DFT results

r²SCAN+rVV10 run on Ta4MoOSe9 in R3m finished: formation energy relative to the convex hull = 105 meV atom⁻¹, cohesion energy = 5.44 eV/atom, DOS at E_F = 0.43 per eV per atom, bare electronic specific heat coefficient γ = 15.3 mJ/(mol K²), density = 8.26 g/cm^3, SOC-corrected formation energy = -0.999 eV/atom
r²SCAN run on Ti5P3O in P63/mcm finished: formation energy relative to the convex hull = 6 meV atom⁻¹, cohesion energy = 5.67 eV/atom, DOS at E_F = 0.41 per eV per atom, bare electronic specific heat coefficient γ = 8.73 mJ/(mol K²), density = 5.00 g/cm^3
r²SCAN run on Zn₇Sr₃Ba₂ in P6̄2m finished: formation energy relative to the convex hull = 20 meV atom⁻¹, cohesion energy = 1.85 eV/atom, DOS at E_F = 0.69 per eV per atom, bare electronic specific heat coefficient γ = 19.4 mJ/(mol K²), density = 4.52 g/cm^3
r²SCAN run on Pd₂NiAs₂ in Ibam finished: formation energy relative to the convex hull = 0.0 meV atom⁻¹, cohesion energy = 4.10 eV/atom, DOS at E_F = 0.39 per eV per atom, bare electronic specific heat coefficient γ = 4.60 mJ/(mol K²), density = 9.12 g/cm^3
r²SCAN run on Mo₄Ta₃Ti₂ in P3̄m1 finished: formation energy relative to the convex hull = 46 meV atom⁻¹, cohesion energy = 6.31 eV/atom, DOS at E_F = 1.04 per eV per atom, bare electronic specific heat coefficient γ = 22.05 mJ/(mol K²), density = 11.45 g/cm^3, SOC-corrected formation energy = -0.120 eV/atom
r²SCAN+U run on BaFeRhO6 in P312 finished: entropy of lattice vibrations at 50 K = 18.0 J/(mol K), entropy of lattice vibrations at 100 K = 53.1 J/(mol K), entropy of lattice vibrations at 200 K = 123.3 J/(mol K), entropy of lattice vibrations at 298 K = 184.5 J/(mol K), entropy of lattice vibrations at 600 K = 319.5 J/(mol K), entropy of lattice vibrations at 1000 K = 429.3 J/(mol K)
PBEsol+DMFT run on A15 AuV₃, +1% uniaxial strain along [110] finished: Sommerfeld coefficient = 38.448 mJ/(mol K²)
r²SCAN run on ScAgSeS in R3m finished: entropy of lattice vibrations at 50 K = 26.8 J/(mol K), entropy of lattice vibrations at 100 K = 61.2 J/(mol K), entropy of lattice vibrations at 200 K = 114.4 J/(mol K), entropy of lattice vibrations at 298 K = 150.8 J/(mol K), entropy of lattice vibrations at 600 K = 218.0 J/(mol K), entropy of lattice vibrations at 1000 K = 268.4 J/(mol K)
PET-OMAD-S (machine-learned potential) run on SrCa2Te3 in P-3m1 finished: minimum optical phonon frequency ω_min at the Γ point (imaginary modes negative) = 68.22 cm-1, average linear thermal expansion coefficient at 300 K = 18.07 10⁻⁶/K, α_⊥c(300 K) = 14.70 10⁻⁶/K, linear expansion coefficient α_∥c at 300 K = 24.80 10⁻⁶/K, average Grüneisen parameter at 300 K = 1.547, C_p(300 K) = 149.16 J/(mol K)
r²SCAN run on CuIr₃Mg₄ in I4/mmm finished: formation energy relative to the convex hull = 56 meV atom⁻¹, cohesion energy = 4.30 eV/atom, DOS at E_F = 0.42 per eV per atom, bare electronic specific heat coefficient γ = 7.92 mJ/(mol K²), density = 10.36 g/cm^3, SOC-corrected formation energy = -0.268 eV/atom
PBEsol+DMFT run on GaNiV₄ in Cmmm finished: Sommerfeld coefficient = 12.660 mJ/(mol K²)
r²SCAN run on Ni4Cu2Zn in C2/m finished: formation energy relative to the convex hull = 48 meV atom⁻¹, cohesion energy = 4.01 eV/atom, DOS at E_F = 0.72 per eV per atom, bare electronic specific heat coefficient γ = 11.90 mJ/(mol K²), density = 9.19 g/cm^3
PBEsol+DMFT run on NiCuMoTi₃ in I4/mmm finished: Sommerfeld coefficient = 21.642 mJ/(mol K²)
r²SCAN run on Zn₇Ag₃ in C2/m finished: formation energy relative to the convex hull = 39 meV atom⁻¹, cohesion energy = 1.90 eV/atom, DOS at E_F = 0.22 per eV per atom, bare electronic specific heat coefficient γ = 5.3 mJ/(mol K²), density = 8.69 g/cm^3
r²SCAN run on La2Pd4Al3Sn in P-4m2 finished: formation energy relative to the convex hull = 44 meV atom⁻¹, cohesion energy = 4.71 eV/atom, DOS at E_F = 0.60 per eV per atom, bare electronic specific heat coefficient γ = 14.3 mJ/(mol K²), density = 7.34 g/cm^3, SOC-corrected formation energy = -0.882 eV/atom
r²SCAN run on ZnRu2O6 in P321 finished: formation energy relative to the convex hull = 45 meV atom⁻¹, cohesion energy = 4.61 eV/atom, DOS at E_F = 0.10 per eV per atom, bare electronic specific heat coefficient γ = 2.16 mJ/(mol K²), density = 6.58 g/cm^3
r²SCAN run on Zn₂CuRh in Fm3̄m finished: formation energy relative to the convex hull = 52 meV atom⁻¹, cohesion energy = 3.38 eV/atom, DOS at E_F = 0.39 per eV per atom, bare electronic specific heat coefficient γ = 3.68 mJ/(mol K²), density = 9.56 g/cm^3
r²SCAN run on copper gallium sulfide (CuGaS2) in Pmn2₁ finished: entropy of lattice vibrations at 50 K = 13.6 J/(mol K), entropy of lattice vibrations at 100 K = 40.8 J/(mol K), entropy of lattice vibrations at 200 K = 87.6 J/(mol K), entropy of lattice vibrations at 298 K = 121.6 J/(mol K), entropy of lattice vibrations at 600 K = 187.6 J/(mol K), entropy of lattice vibrations at 1000 K = 238.0 J/(mol K)
r²SCAN run on PtV₂C in R3̄m finished: formation energy relative to the convex hull = 32 meV atom⁻¹, cohesion energy = 6.29 eV/atom, DOS at E_F = 0.56 per eV per atom, bare electronic specific heat coefficient γ = 5.28 mJ/(mol K²), density = 10.93 g/cm^3, SOC-corrected formation energy = -0.625 eV/atom
PBEsol+DMFT run on AuCuK₂F₆ in I4/mmm finished: Sommerfeld coefficient = 26.70 mJ/(mol K²)
r²SCAN run on In₉Zn₄Ca₁₁ in Cmmm finished: formation energy relative to the convex hull = 38 meV atom⁻¹, cohesion energy = 2.58 eV/atom, DOS at E_F = 0.44 per eV per atom, bare electronic specific heat coefficient γ = 25.0 mJ/(mol K²), density = 4.57 g/cm^3
r²SCAN run on FeB-type titanium monoboride (TiB) finished: heat capacity at 50 K and constant volume = 1.2 J/(mol K), heat capacity at 100 K and constant volume = 9.0 J/(mol K), heat capacity at 200 K and constant volume = 25.4 J/(mol K), heat capacity at 298 K and constant volume = 35.0 J/(mol K), heat capacity at 600 K and constant volume = 45.2 J/(mol K), heat capacity at 1000 K and constant volume = 48.2 J/(mol K)
a learned potential, harmonic, on a structure that the potential relaxed and DFT didn't run on AlB2-type ScB2 in P6/mmm finished: edge ratio ν_high/ν_low of the lowest-lying vibrational band gap predicted by an ML potential (1 for a gapless spectrum) = 1, MLIP zero-point energy E_ZPE = 92.2 meV atom⁻¹, harmonic lattice entropy at 298 K from ML force field phonons = 32.4 J/(mol K)
PBEsol+DMFT run on Ni₄W in I4/m, on the lattice of MnNi4 finished: Sommerfeld coefficient = 13.825 mJ/(mol K²)
r²SCAN run on ZnRhTb in Pnma finished: formation energy relative to the convex hull = 0.0 meV atom⁻¹, DOS at E_F = 0.44 per eV per atom, bare electronic specific heat coefficient γ = 3.12 mJ/(mol K²), density = 9.72 g/cm^3
r²SCAN+rVV10 run on trizinc diantimonide (Zn3Sb2) in C2/m finished: entropy of lattice vibrations at 50 K = 43.0 J/(mol K), entropy of lattice vibrations at 100 K = 96.5 J/(mol K), entropy of lattice vibrations at 200 K = 170.5 J/(mol K), entropy of lattice vibrations at 298 K = 217.5 J/(mol K), entropy of lattice vibrations at 600 K = 303.0 J/(mol K), entropy of lattice vibrations at 1000 K = 366.5 J/(mol K); vs experiment: Zn3Sb2 (phase not stated): standard entropy = 256 J/(mol K) (298 K)
r²SCAN run on a-W₅₇Nb₁₂Si₃₁ (remark: a learned potential made the glass) finished: phonon entropy at 300 K = 3.75 k_B per atom, zero-point vibrational energy = 37.8 meV atom⁻¹
PBEsol+DMFT run on FeAs₄ in C2/m, (001)-oriented surface, 4.6 Å film finished: Sommerfeld coefficient = 15.860 mJ/(mol K²)
r²SCAN run on Co₄YGe₂ in P4₂/mnm finished: formation energy relative to the convex hull = 101 meV atom⁻¹, cohesion energy = 4.69 eV/atom, DOS at E_F = 0.60 per eV per atom, bare electronic specific heat coefficient γ = 9.94 mJ/(mol K²), density = 7.88 g/cm^3
r²SCAN+U run on GeV₂O₄F₂ in Pnma finished: entropy of lattice vibrations at 50 K = 6.3 J/(mol K), entropy of lattice vibrations at 100 K = 30.6 J/(mol K), entropy of lattice vibrations at 200 K = 95.4 J/(mol K), entropy of lattice vibrations at 298 K = 153.9 J/(mol K), entropy of lattice vibrations at 600 K = 286.2 J/(mol K), entropy of lattice vibrations at 1000 K = 394.2 J/(mol K)
r²SCAN run on Ti4Ni5Cu in P4/mmm finished: formation energy relative to the convex hull = 79 meV atom⁻¹, cohesion energy = 4.90 eV/atom, DOS at E_F = 0.78 per eV per atom, bare electronic specific heat coefficient γ = 18.4 mJ/(mol K²), density = 7.11 g/cm^3
r²SCAN run on In₃Ag₈Sr₃ in Immm finished: formation energy relative to the convex hull = 59 meV atom⁻¹, cohesion energy = 2.80 eV/atom, DOS at E_F = 0.48 per eV per atom, bare electronic specific heat coefficient γ = 15.8 mJ/(mol K²), density = 7.27 g/cm^3